Computed values

## wurtzite GaN, Li replacing Ga complexed with Zn replacing Ga
HSE06 results
remark: the host may rearrange around Li_Ga–Zn_Ga(+1); a lower state of Li_Ga–Zn_Ga(+1) may be missing; shallow levels aren't counted
highest stable charge state q_max: 1 e

## LiN3 (C2/m)
r2SCAN results
elastic stiffness coefficient c33: 151 GPa
elastic stiffness coefficient c44: 3.3 GPa
elastic stiffness coefficient c66: 21.7 GPa

## Hf2CoIn (Fm-3m)
r2SCAN results
density ρ: 11.71 g/cm3
ΔE vs. competing phases: 171 meV per atom
atomization energy per atom: 5.13 eV atom⁻¹
Fermi-level density of states: 0.11 per eV per atom

## Ca2NiAs2 (C2/m)
r2SCAN results
average interband ε₂ between 800 and 2500 nm: 8.9

## HgCdTe2 (R3m), holes
HSE06 with spin–orbit coupling results
thermopower S with 1e+18 carriers/cm³ at room temperature: 440 μV K⁻¹
thermopower S with 1e+19 carriers/cm³ at room temperature: 248 μV K⁻¹
thermopower S with 1e+20 carriers/cm³ at room temperature: 92 μV K⁻¹
thermopower S with 1e+21 carriers/cm³ at room temperature: 25 μV K⁻¹

## Ta2W9Mo (I4/mmm), neutral Ta vacancy defect, vs. pure elements, 24 atoms/cell
LDA results
remark: doubtful: it includes the strain energy of another functional's geometry
E_form: 5.0 eV

## W2Ru4IrPt (C2), ordered Amm2 structure
PET-MAD-S 1.6 (machine-learned potential) results
average volume per atom: 14 A^3/atom

## NbV2Fe3 (P4/mmm)
r2SCAN results
stiffness coefficient c11: 228 GPa
stiffness coefficient c12: 77.0 GPa
stiffness coefficient c13: 80.0 GPa
stiffness coefficient c33: 246 GPa
stiffness coefficient c44: 81.2 GPa
stiffness coefficient c66: 69.3 GPa